Computed values

With RPBE, we obtain for In3La in Pm-3m a unit cell volume of 113.4 Å³ and a number of formula units Z of 1. Calculations on PtFe3 in Pm-3m with PW91 (remark: doubtful) yield a volume of the unit cell of 46.93 Å³ and a number of atoms in the cell of 4. Calculations on Ta2CeCsO7 in P4/mmm with r2SCAN+U yield a conventional cell volume (Z = 1) of 172.5 Å³ and a volume per atom of 15.68 Å³. Calculations on ScGaSe2Te in R3m with rev-vdW-DF2 yield a unit cell volume (hexagonal axes, 15 atoms) of 378.6 Å³. Calculations on TiSnTe4 in P2/m with HSE06+D3(BJ) yield a volume of the conventional unit cell of 166.4 Å³ and a number of atoms in the cell of 6. Calculations on InCl3 in R-3 with r2SCAN+rVV10 yield a conventional cell volume (hexagonal axes, Z = 6) of 630.0 Å³ and a volume per atom of 26.25 Å³. Calculations on Zr2RhAu in P4/mmm with DFT (r2SCAN) yield a volume of the conventional unit cell (Z = 1) of 74.76 Å³. With SevenNet-l3i5+D3(BJ) (machine-learned potential), we obtain for TiHfS4 in P2/m a unit-cell volume of 118.8 Å³ and a number of formula units Z of 1. Calculations on CdHgO2 in C2/m with HSE06+D3 yield a unit cell volume of 120.6 Å³, a number of formula units Z of 2 and a volume per atom of 15.07 Å³. With PET-OMAD-S (machine-learned potential), we obtain for BeGeSb2 in P3m1 a unit cell volume (Z = 1) of 99.89 Å³ and a volume per atom of 24.97 Å³. With DFT (PBEsol), we obtain for Cs3B7O12 in R3m a unit cell volume (hexagonal axes, Z = 3) of 912.8 Å³. Calculations on chalcopyrite magnesium silicon nitride with DFT (PBEsol) yield a unit cell volume (Z = 4) of 169.8 Å³. With DFT (PBEsol), we obtain for La4AsSe7 in P-4m2 a volume of the unit cell of 295.8 Å³ and a number of formula units Z of 1. Calculations on Zr2SrBaO6 in Amm2 with SevenNet-0+D3(BJ) (machine-learned potential) yield a unit-cell volume (20 atoms) of 297.4 Å³ and a volume per atom of 14.87 Å³. Calculations on TlSO3Cl in R-3m with DFT (r2SCAN) yield a unit cell volume (hexagonal axes) of 676.1 Å³, a number of atoms in the cell of 36 and a volume per atom of 18.78 Å³. With r2SCAN+rVV10, we obtain for Hf3CBi2 in Immm a volume of the unit cell (Z = 2) of 269.4 Å³.